Compound & Space group & Functional & Heat capacity at constant pressure at 300 K by r2SCAN [J/(mol K)] \\
\hline
triclinic CaAl$_{2}$Si$_{6}$O$_{16}$ & P1, no. 1 & r2SCAN, quasi-harmonic to first order, at constant pressure, with the electrons' part, if any & 385 \\
monoclinic Cs$_{2}$SnSe$_{2}$S & C2/m, no. 12 & r2SCAN+rVV10, quasi-harmonic to first order, at constant pressure, with the electrons' part, if any & 148.2 \\